FeCo4Ni2Pd (Pm, no. 6); PBEsol; magnetization M: 1.4 μB/atom
Ti2Sn3 (Cmce, no. 64); r²SCAN; enthalpy of formation: -0.3 eV per atom
amorphous Sc0.8Si0.2O1.6 on Ge; r²SCAN with hybrid band edges (remark: a learned potential made the glass; this method failed its lab check); conduction band offset (insulator relative to the semiconductor): 3.012 eV; valence band offset (hole barrier): 2.857 eV
RhHf2N2 (I4/mmm, no. 139); r²SCAN; unscreened Drude plasma frequency ħω_p: 5.29 eV; smallest eigenvalue of the unscreened plasma frequency tensor: 2.26 eV; lowest plasmon energy ħω_pl: 14.95 eV; total solar absorptance of an opaque surface: 51 %; daylight transmission at 10 nm thickness: 57 %; hyperbolic window width: 0.98 eV
Ag2ZnSnTe2S2 (Fmm2, no. 42), (001) facet, terminated by 2 Ag over 2 S; r²SCAN+rVV10; electron work function: 4.2 eV
AcHfIrO6 (P312); HSE06; computed band gap: 1.7 eV
Hf4Au2CN (P-3m1, no. 164); r²SCAN; unscreened plasma frequency: 3.34 eV; Fermi velocity vF (rms): 3.36 ×10⁵ m/s; interconnect figure of merit ρλ: 16.8 ×10⁻¹⁶ Ω m²; ωp,min: 1.97 eV; maximum plasma frequency: 3.85 eV; best-axis ρλ: 13.0 ×10⁻¹⁶ Ω m²
RbNa2BiCl6 (R3, no. 146); r²SCAN+rVV10; Bader partial charge averaged over Rb sites: 0.88 e; Bader partial charge averaged over Na sites: 0.88 e; Bader partial charge averaged over Bi sites: 1.76 e; Bader partial charge averaged over Cl sites: -0.73 e
LiN (Immm, no. 71); Boltzmann equation in r²SCAN; off-diagonal share of the lattice thermal conductivity at 300 K from r2SCAN Boltzmann transport: 3.67 %; mean phonon Γ/ω at 300 K (r2SCAN BTE): 2.31 %
wurtzite ZnO (P63mc), In on Zn's site next to a vacancy of Zn; r²SCAN; minimum computed energy of the pair at 4.56 Å relative to the pair at its shortest separation (total charge -1): 0.37 eV
Mg6AgIn5 (Cmmm, no. 65); r²SCAN; ρλ product along the least favorable axis: 10.9 ×10⁻¹⁶ Ω m²
Y8InAl2 (Immm, no. 71); r²SCAN; yttrium 4d occupation number per atom: 2.0; band center ε_4d − EF of occupied Y states: -1.16 eV; indium 5s occupation number per atom: 1.1; band center ε_5s − EF of occupied In states: -5.66 eV; indium 5p occupation number per atom: 2.6; band center ε_5p − EF of occupied In states: -1.66 eV
CsRbNaBi (P6_3mc, no. 186); r²SCAN+rVV10; average volume per atom: 45 Å3/atom
Sc4CoPt3 (I4/mmm); r²SCAN; electric field gradient (EFG) Vzz at scandium nuclei: -0.85 ×10²¹ V/m²; EFG asymmetry (Sc): 0.26; Sc quadrupolar coupling constant CQ (absolute value): 4.54 MHz; highest zero-field quadrupole resonance frequency of the Sc nuclei: 0.966 MHz; electric field gradient (EFG) Vzz at cobalt nuclei: -0.62 ×10²¹ V/m²; EFG asymmetry (Co): 0.00
YZnGe (P6_3/mmc, no. 194), (10-14) facet; r²SCAN; electron work function: 4.0 eV
NbCoPd (Cmcm, no. 63); r²SCAN; unscreened plasma frequency: 3.46 eV; Fermi velocity vF (rms): 3.42 ×10⁵ m/s; interconnect figure of merit ρλ: 15.0 ×10⁻¹⁶ Ω m²; ωp,min: 3.08 eV; maximum plasma frequency: 3.69 eV; best-axis ρλ: 13.7 ×10⁻¹⁶ Ω m²